We ran r²SCAN on La4ZnTe3 [Cmmm] (slab: large) (remark: −2.85 eV on another face) and found that its sulfur adsorption energy calculated with the r²SCAN functional is -3.13 eV.